DFT results

Within r2SCAN+rVV10, triclinic NbS3 is found to have an effective electron mass along a* of 0.31 m_0, a me*[010] of 0.70 m_0 and a c-axis electron effective mass of 3.8 m_0. Within r2SCAN, NbPd7Sb2 (space group No. 139) is found to have a 11 component of the elastic stiffness tensor in Voigt notation of 177 GPa, a 12 component of the elastic stiffness tensor in Voigt notation of 147 GPa, a 13 component of the elastic stiffness tensor in Voigt notation of 130 GPa, a 33 component of the elastic stiffness tensor in Voigt notation of 191 GPa, a 44 component of the elastic stiffness tensor in Voigt notation of 63.8 GPa and a 66 component of the elastic stiffness tensor in Voigt notation of 74.1 GPa.